DFT results

IrLaSiH [P4/nmm, no. 129] by r2SCAN => absorptive part of the interband relative permittivity at 0.5 eV 23, absorptive part of the interband relative permittivity at 0.75 eV 5.1, absorptive part of the interband relative permittivity at 1 eV 6.2, absorptive part of the interband relative permittivity at 1.25 eV 8.7, absorptive part of the interband relative permittivity at 1.5 eV 12, absorptive part of the interband relative permittivity at 2 eV 13
InAuNi2 [Fm-3m, no. 225] by r2SCAN => absorptive part of the interband relative permittivity at 0.5 eV 24, absorptive part of the interband relative permittivity at 0.75 eV 20, absorptive part of the interband relative permittivity at 1 eV 20, absorptive part of the interband relative permittivity at 1.25 eV 15, absorptive part of the interband relative permittivity at 1.5 eV 15, absorptive part of the interband relative permittivity at 2 eV 11